DFT results

formula & space group & functional & refractive index at long wavelengths & electronic permittivity & refractive index at 589 nm & birefringence at long wavelengths & birefringence at 589 nm & Abbe number \\
\hline
monoclinic C$_8$H$_4$B$_2$S$_6$ & P2$_1$/c & r2SCAN+rVV10 shifted to the HSE06 gap & 2.07 & 4.29 & 2.19 & 0.608 & 0.756 & 9.7 \\